First-principles data

Zr3N2 (Immm)
functional: DFT-r2SCAN
volume of the conventional unit cell: 146.5 Å³
number of formula units Z: 2

cubic calcium gold antimonide (Ca2AuSb) (Fm-3m, cubic)
functional: vdW-DF3-opt2
unit cell volume (16 atoms): 410.5 Å³

tetragonal Fe2O(AsO4) (I41md, tetragonal)
functional: DFT-r2SCAN
unit cell volume (Z = 4): 387.2 Å³

Na3TiOF5 (P21)
functional: DFT-r2SCAN
cell volume (Z = 2): 249.4 Å³

hexagonal Al2NP (P-6m2, hexagonal)
functional: PBE+D3(BJ)
conventional cell volume: 76.91 Å³
number of formula units Z: 1

hexagonal SrPt3Be2 intermetallic (P6/mmm, hexagonal)
functional: DFT-r2SCAN
volume of the conventional unit cell (Z = 1): 93.48 Å³

α-Zr (P63/mmc, hexagonal)
functional: DFT-r2SCAN
unit-cell volume (2 atoms): 47.01 Å³
volume per atom: 23.50 Å³

cubic molybdenum arsenide (MoAs2) (Fd-3m, cubic)
functional: DFT-r2SCAN
unit cell volume: 1247 Å³
number of atoms in the cell: 24

monoclinic AsSeI (P21/m, monoclinic)
functional: r²SCAN+D3(BJ)
unit-cell volume: 182.8 Å³
number of atoms in the cell: 6

CsRbZn2Bi2 (P4mm)
functional: DFT-PBEsol
unit cell volume: 201.2 Å³
number of formula units Z: 1

rhombohedral Al5P2As2N (R3m, rhombohedral)
functional: GFN1-xTB (tight binding)
unit cell volume (hexagonal axes): 591.4 Å³
number of formula units Z: 3

fcc Ar (Fm-3m)
functional: HSE06+D3
cell volume V: 172.0 Å³
number of atoms in the cell: 4
volume per atom: 43.01 Å³